DFT results

According to r2SCAN+rVV10 with HSE06 band edges, P63/mmc MoSe2(0001) on Pnma Mg2SiO4(100) has a VBO (MoSe₂ relative to Mg₂SiO₄) of 1.22 eV and a CBO (MoSe₂ relative to Mg₂SiO₄) of -4.16 eV.